{"compound": "AgHSe", "space_group": "Aem2, no. 39", "system": "+2% biaxial strain in the (100) plane", "method": "r²SCAN+rVV10", "E_strain [meV per atom]": 1.365, "half-trace of the in-plane stress tensor (compression negative) [GPa]": 0.511}
{"compound": "Ir-Ag compound IrAg7", "space_group": "Fm-3m, no. 225", "system": "+3% biaxial strain in the (001) plane, other dimensions held", "method": "CHGNet 0.3.0 (machine-learned potential)", "E_strain [meV per atom]": 20.85, "half-trace of the in-plane stress tensor (compression negative) [GPa]": 5.781}
{"compound": "vanadium ruthenium zinc silicide (V2Ru4ZnSi)", "space_group": "P4/nmm, no. 129", "system": "+4.5% biaxial strain in the (100) plane, other dimensions held", "method": "MACE-MPA-0 (machine-learned potential)", "E_strain [meV per atom]": 81.94, "half-trace of the in-plane stress tensor (compression negative) [GPa]": 18.80}
{"compound": "AlInAsSb", "space_group": "Pmm2, no. 25", "system": "-3.6% biaxial strain in the (100) plane", "method": "PBEsol", "E_strain [meV per atom]": 25.75, "half-trace of the in-plane stress tensor (compression negative) [GPa]": -3.960}
{"compound": "hafnium titanium vanadium nitride (HfTiV2N4)", "space_group": "Pmm2, no. 25", "system": "+1.6% uniaxial strain along [001]", "method": "GFN1-xTB (tight binding)", "E_strain [meV per atom]": 1.950, "σ_uniaxial (tensile > 0) [GPa]": 3.437}
{"compound": "beryllium zinc telluride (BeZn3Te4)", "space_group": "R3m, no. 160", "system": "+6.75% shear strain between [1-100] and [0001]", "method": "r2SCAN", "E_strain [meV per atom]": 9.933, "shear stress τ [GPa]": 1.767}
{"compound": "titanite-type CaGe2O5", "space_group": "C2/c", "system": "-3% uniaxial strain along [010], other dimensions held", "method": "r2SCAN", "E_strain [meV per atom]": 10.38, "σ_uniaxial (tensile > 0) [GPa]": -9.921}
{"compound": "β-indium(II) selenide", "system": "+2% uniaxial strain along [0001], other dimensions held", "method": "rVV10", "E_strain [meV per atom]": 1.304, "σ_uniaxial (tensile > 0) [GPa]": 0.640}
{"compound": "Mo-Ni-Al compound MoNiAl2", "space_group": "Fm-3m, no. 225", "system": "+1% biaxial strain in the (001) plane", "method": "r2SCAN", "remark": "doubtful", "E_strain [meV per atom]": 1.785}
{"compound": "Sn2GeSi", "space_group": "R3m, no. 160", "system": "+3% biaxial strain in the (0001) plane", "method": "PET-OMAD-S (machine-learned potential)", "E_strain [meV per atom]": 16.71, "half-trace of the in-plane stress tensor (compression negative) [GPa]": 3.042}
{"compound": "Co-Hf-Ga compound Co2HfGa", "space_group": "P4/mmm, no. 123", "system": "+1.5% biaxial strain in the (001) plane", "method": "r²SCAN-L", "remark": "doubtful", "E_strain [meV per atom]": 3.197}
{"compound": "Al2PAs", "space_group": "R3m, no. 160", "system": "+2.25% biaxial strain in the (0001) plane", "method": "r2SCAN", "E_strain [meV per atom]": 12.32, "half-trace of the in-plane stress tensor (compression negative) [GPa]": 3.933}